Calculated properties

TbMn6Sn6 (space group P6/mmm), (10-10) surface, ending in TbMn2Sn2 over 2 Sn and, on the other side, ending in 2 Sn over 4 Mn / r2SCAN / mean surface energy: 0.90 J/m² / mean tensile surface stress averaged over directions: 0.9 N/m
BaV$_{2}$O$_{6}$·H$_{2}$O (space group P2$_{1}$2$_{1}$2$_{1}$, orthorhombic) / PBE+U / lattice constant a: 7.456 Å / lattice constant b: 9.089 Å / lattice constant c: 10.301 Å
AlAm$_{3}$O$_{6}$ (space group Cmc2$_{1}$, orthorhombic) / r2SCAN / magnetisation: 1.46 T
MoO(SO$_{4}$) (space group P4/n, tetragonal) / r²SCAN+D4 / bulk modulus: 98 GPa
MgScPdNi (space group F$\bar{4}$3m, cubic), neutral palladium vacancy, 32-atom cell, from the pure elements / r2SCAN / formation energy: 1.83 eV
AlB$_{3}$C$_{3}$ (space group R$\bar{3}$c, rhombohedral) / r2SCAN / calculated band gap: 0.74 eV
BaCaHgF$_{6}$ (space group Imm2, orthorhombic) / PBEsol / calculated smallest direct gap: 3.028 eV
ZnMn$_{2}$O$_{4}$ (space group I4$_{1}$/amd, tetragonal) / HSE06 / calculated band gap: 2.93 eV [lab value: band gap 1.7 eV (spinel, p-type)]
La3Ir2CuIn3 (space group P-62m) / r2SCAN / colour CIELAB (L*): 78 / colour CIELAB (a*): 4 / colour CIELAB (b*): 1 / colour CIELAB (C*): 4
Li$_{4}$AlCr$_{3}$O$_{8}$ (space group P$\bar{1}$, triclinic) / r²SCAN+U / energy above hull: 2 meV/atom / density: 4.11 g/cm³
LaIr2B2N (space group Fmmm) / LDA / density of states within about 0.4 eV of the Fermi level: 0.195 states/eV per atom
CoMn$_{3}$O$_{8}$ (space group P6$_{3}$mc, hexagonal) / HSE06 / calculated band gap: 2.32 eV
LaSnBi (space group Cmcm, orthorhombic) / r2SCAN / volume: 31.6 Å³/atom
(NH$_{4}$)$_{2}$VOF$_{4}$ (space group Pna2$_{1}$, orthorhombic) / r²SCAN+U+rVV10 / other spins edge below the valence band top: 2.47 eV / other spins edge above the conduction band bottom: 0.75 eV
Ba$_{2}$PuZrO$_{6}$ (space group Fm$\bar{3}$m, cubic) / r²SCAN+U / calculated least direct gap: 2.05 eV / calculated band gap with spin-orbit coupling: 1.81 eV
LiMoOsIn (space group F-43m) / PBEsol / lowest optical phonon at the zone centre (negative if imaginary): 156.3 cm⁻¹
KPd$_{2}$In$_{3}$ (space group P6/mmm, hexagonal) / r²SCAN+rVV10 / shear modulus: 16 GPa / Young's modulus: 44 GPa
ZnIn$_{4}$P$_{4}$Te (space group R3m, rhombohedral) / r2SCAN / formation energy: -0.40 eV/atom
Sc2NbC2 (space group R-3m) / r2SCAN / states at the Fermi level: 0.39 per eV per atom
Ca$_{3}$Ir$_{4}$Ga$_{7}$ (space group C2/m, monoclinic) / r2SCAN / mean Bader charge (Ca): 1.39 e / mean Bader charge (Ir): -1.50 e / mean Bader charge (Ga): 0.26 e
C$_{13}$H$_{8}$N$_{4}$O (space group P$\bar{1}$, triclinic) / HSE06 / calculated least direct gap: 4.25 eV / calculated band gap with spin-orbit coupling: 4.22 eV
Rb$_{3}$Ni$_{2}$Cl$_{8}$ (space group C2, monoclinic) / r²SCAN+U+rVV10 / magnetic moment: 0.00 μB/atom
CaIr$_{2}$P$_{2}$ (space group P3$_{2}$21, trigonal), hydrogen interstitial, in the growth that favours it most / r²SCAN with HSE06 band edges (remark: further charges may be stable) / formation energy with Fermi level in mid gap: 1.27 eV
B11 TiAg (space group P4/nmm, tetragonal), +1.2% shear strain between [100] and [001] / HSE06 / lowest optical phonon at the zone centre (negative if imaginary): 87.69 cm⁻¹
ThSiO$_{4}$ (space group I4$_{1}$/amd, tetragonal), at 300 K / r2SCAN / cubic forces at classical thermal displacements percent of harmonic: 13 / four phonon percent of heat carrying phonons scattering: 4 / tunnelling percent of conductivity: 2
NaLiCdO2 (space group C2/m), +1.5% biaxial strain in the (001) plane / HSE06 (remark: without LO-TO splitting) / highest zone-center phonon: 554 cm-1
AgCuCdGeSe$_{4}$ (space group I$\bar{4}$, tetragonal), silver-on-cadmium antisite defect / r²SCAN+rVV10 with HSE06 band edges / transition level above valence band (0/-1): 0.05 eV / transition level below conduction band (0/-1): 0.76 eV
Cs$_{2}$(SH)Cl (space group P4/nmm, tetragonal) / r²SCAN+rVV10 / mean Bader basin volume (Cs): 35.5 Å³ / mean Bader basin volume (H): 5.8 Å³ / mean Bader basin volume (S): 33.8 Å³ / mean Bader basin volume (Cl): 34.5 Å³
SnGeS$_{2}$ (space group Pmm2, orthorhombic) / HSE06 / calculated band gap: 0.00 eV
Co$_{2}$As$_{2}$O$_{7}$ (space group P1, triclinic) / r²SCAN+U / electrons per atom (filled shells, Co 3d): 7.2 / band centre from the valence band top (filled shells, Co 3d): -2.37 eV / electrons per atom (filled shells, As 4s): 0.5 / band centre from the valence band top (filled shells, As 4s): -9.56 eV / electrons per atom (filled shells, As 4p): 1.2 / band centre from the valence band top (filled shells, As 4p): -5.79 eV
Ba2SrFe2O6 (space group I4/mmm), at 600 K / r²SCAN+U / lattice thermal conductivity: 2.8 W/(m K) / isotopically pure lattice thermal conductivity: 2.8 W/(m K) / lattice thermal conductivity in 100 nm grains: 2.3 W/(m K) / lattice thermal diffusivity: 1.1 mm²/s / isochoric heat capacity: 2.66 MJ/(m³ K) / heat capacity weighted anharmonic linewidth percent of frequency: 5.8
BaVF$_{7}$ (space group P2$_{1}$/m, monoclinic) / r2SCAN / mean phonon frequency (Ba): 96 cm-1 / mean phonon frequency (V): 395 cm-1 / mean phonon frequency (F): 311 cm-1